triclinic CsZn4Ga3Al2Te3Se9 (P1, triclinic); r2SCAN+rVV10; unit cell volume (Z = 1): 580.1 Å³
Ti2VC3 (I4/mmm); MACE-MPA-0 (machine-learned potential); unit cell volume (Z = 2): 117.4 Å³
hexagonal Sr3Ca2Al5Sn (P-6m2, hexagonal); r2SCAN meta-GGA; unit cell volume: 304.1 Å³; number of atoms in the cell: 11; volume per atom: 27.65 Å³
rhombohedral Zr4PbC3 (R-3m, rhombohedral); r2SCAN meta-GGA; unit cell volume (hexagonal axes): 381.4 Å³; number of atoms in the cell: 24; volume per atom: 15.89 Å³
tetragonal NiPdAuZn3 (I4/mmm, tetragonal); PET-OMAD-S (machine-learned potential); unit cell volume (24 atoms): 322.7 Å³; volume per atom: 13.45 Å³
fcc Cu; MEAM (force field); unit cell volume: 47.17 Å³; number of atoms in the cell: 4; volume per atom: 11.79 Å³
L10 NiFe (P4/mmm, tetragonal); PET-OMat-S (machine-learned potential); unit cell volume (2 atoms): 22.39 Å³; volume per atom: 11.19 Å³
Ag2TiV2Se6 (C2/m); r2SCAN meta-GGA; unit cell volume (Z = 2): 462.0 Å³
wurtzite LiBr (P63mc, hexagonal); DFT (PBE); unit cell volume (Z = 2): 102.6 Å³
trigonal LaLuO3 (P3m1, trigonal); DFT (PBE); unit cell volume: 73.57 Å³; number of atoms in the cell: 5
K2TeF6 (P42/mnm); r2SCAN meta-GGA; unit cell volume: 362.2 Å³; number of atoms in the cell: 18; volume per atom: 20.12 Å³
cubic perovskite SrWO3; SevenNet-0 (machine-learned potential); unit cell volume (Z = 1): 69.03 Å³; volume per atom: 13.81 Å³
triclinic Bi3B7O12 (P-1, triclinic); r2SCAN meta-GGA; unit cell volume (Z = 2): 568.9 Å³
tetragonal Li6Zr2Pt4Cd3 (I4/mmm, tetragonal); DFT (PBEsol); unit cell volume: 491.4 Å³; number of formula units Z: 2; volume per atom: 16.38 Å³
Y3SbBi2 (P-3m1); HSE06 hybrid DFT; unit cell volume (Z = 1): 184.6 Å³
cubic Y3SiC (Pm-3m, cubic); r2SCAN meta-GGA; unit cell volume: 110.2 Å³; number of atoms in the cell: 5
tetragonal ordered CsK0.5Rb0.5Se (P-4m2, tetragonal); r2SCAN meta-GGA; unit cell volume (6 atoms): 275.3 Å³
tetragonal ZrPt5Co2 (I4/mmm, tetragonal); DFT (PBEsol); unit cell volume: 232.1 Å³; number of atoms in the cell: 16; volume per atom: 14.51 Å³
tetragonal ordered LaRuSn0.5Si0.5 (P4mm, tetragonal); HSE06 hybrid DFT; unit cell volume: 139.2 Å³; number of atoms in the cell: 6
tetragonal Cr2CoGe (P4/mmm, tetragonal); optPBE-vdW; unit cell volume: 47.53 Å³; number of atoms in the cell: 4; volume per atom: 11.88 Å³
hexagonal InSn (P63/mmc, hexagonal); r2SCAN meta-GGA; unit cell volume: 115.9 Å³; number of atoms in the cell: 4
tetragonal Na2SrCoO4 (I-4, tetragonal); r2SCAN+U; unit cell volume (Z = 2): 213.6 Å³; volume per atom: 13.35 Å³
AgAl2O(BO3)2 (C2); r2SCAN meta-GGA; unit cell volume (Z = 2): 306.7 Å³; volume per atom: 12.78 Å³
trigonal W3RuN4 (P3m1, trigonal); PET-OMat-S (machine-learned potential); unit cell volume (8 atoms): 94.13 Å³
Cs2Ga2Cl3F3 (R3m); DFT (PBEsol); unit cell volume (hexagonal axes, 30 atoms): 695.0 Å³
rhombohedral CsNbCl6 (R-3, rhombohedral); DFT-LDA; unit cell volume (hexagonal axes, Z = 3): 617.3 Å³
TiNbCN (R3m); MACE-MPA-0 (machine-learned potential); unit cell volume (hexagonal axes): 125.3 Å³; number of formula units Z: 3
orthorhombic BaSrCu3O5 (Amm2, orthorhombic); DFT (PBEsol); unit cell volume (20 atoms): 276.3 Å³
C10H26Co3N4O20P4 (P-1); r2SCAN+U+rVV10; unit cell volume (67 atoms): 579.6 Å³; volume per atom: 8.650 Å³
NbSiP (P4/nmm); PET-MAD-S 1.6 (machine-learned potential); unit cell volume (6 atoms): 91.22 Å³; volume per atom: 15.20 Å³
trigonal Ge3Se4 (P-3m1, trigonal); r2SCAN+rVV10; unit cell volume (Z = 1): 162.5 Å³
rhombohedral Lu2S3 (R-3, rhombohedral); HSE06 hybrid DFT; unit cell volume (hexagonal axes): 747.0 Å³; number of atoms in the cell: 30